- Ga2 Hg3 O6 in #167: PBEsol calculated smallest direct gap 1.530 eV
- Cu2B2S3Se in C2: PBEsol+D3(BJ) calculated smallest direct gap 1.669 eV